Simulation summary

Formula  Space group  Case  Theory  Result
Fe7Tc(PO4)8  Pm  -  r²SCAN+U  density ρ 3.75 g/cm³; energy above the convex hull of competing phases 23 meV per atom
vacancy-ordered double perovskite Rb2SeBr6  Fm-3m  +2.4% uniaxial strain along [111]  DFT-r2SCAN  E(ε) − E(0) 1.199 meV per atom; σ (uniaxial, tension positive) 0.508 GPa
C10H10N4O2  C2/c  -  r²SCAN+rVV10  formation enthalpy -0.16 eV per atom
AlCa2MnO5(101) surface  Ima2  top layer Mn, then CaO2 and, on the other side, top layer Ca, then O  DFT-r2SCAN  mean E_surf 1.44 J/m^2; average tensile surface stress (τ11 + τ22)/2 -0.4 N/m
BiMg5  Pmmn  -  DFT-r2SCAN  energy width ΔE of the hyperbolic window 0.00 eV; average interband ε₂ between 800 and 2500 nm 71
CrGaZn2  P4/mmm  -  DFT-r2SCAN  Cr 3d contribution to N(EF) in states per eV per Cr atom 0.51; Zn 3d contribution to N(EF) in states per eV per Zn atom 0.009; Ga 4s contribution to N(EF) in states per eV per Ga atom 0.013; Ga 4p contribution to N(EF) in states per eV per Ga atom 0.23
AgAu2Sc2Zn3  P-4m2  -  DFT-r2SCAN  abs. cross section per particle volume (small sphere in water, 400–700 nm) 23 μm²/μm³; abs. cross section per particle volume (small sphere in water, 700–1350 nm) 4.7 μm²/μm³
α-quartz silicon(IV) oxide  -  complex of arsenic incorporated on the silicon sublattice and germanium incorporated on the silicon sublattice  PBE0  metastable ε(+/0) − Ev 4.84 eV